* Sr2BiTe (Cmcm): r2SCAN+rVV10 interband imaginary permittivity ε″ at 3 eV 7.6, interband imaginary permittivity ε″ at 5 eV 6.9
* strontium magnesium silver silicide (SrMgAgSi2) (I-4m2): PET-OMat-S (machine-learned potential) c44 51.58 GPa, Poisson's ratio (Voigt–Reuss–Hill average) 0.201, polycrystalline P-wave velocity 5.218 km s⁻¹, transverse elastic wave velocity in the polycrystal 3.191 km s⁻¹, Debye temperature from elastic constants 378.6 K
* CuHo2Ge4O12 (P-1): DFT (r2SCAN) Ho-projected ⟨ω_ph⟩ 140 cm^-1, Cu-projected ⟨ω_ph⟩ 204 cm^-1, Ge-projected ⟨ω_ph⟩ 301 cm^-1, O-projected ⟨ω_ph⟩ 471 cm^-1
* yttrium niobium sulfide (YNbS4) (P2/c): PET-MAD-S 1.6 (machine-learned potential) lowest ω_opt(Γ) (< 0 if imaginary) 86.58 cm^-1